Ga4SnSb2Te (space group I-42m), at 2 GPa / r²SCAN+rVV10+SOC / volume per atom: 27.9 Å^3/atom
Yb2SnGe2 (space group P4/mbm) / PBEsol (remark: doubtful: two programs disagree under PBEsol) / D(E) averaged from about 0.4 eV below to about 0.4 eV above E_F: 4.113 states/eV per atom
spinel CdSc2S4, on the r2SCAN structure / QSGW with the vertex / computed direct band gap: 2.55 eV; vs lab value: band gap = 2.3 eV (spinel)
TaMo2TcS8 (space group Cmcm) / HSE06+D3 / computed direct band gap: 1.55 eV / computed band gap with SOC: 0.96 eV / crystal density: 5.97 g/cm^3 / formation energy with respect to competing phases: 4 meV atom⁻¹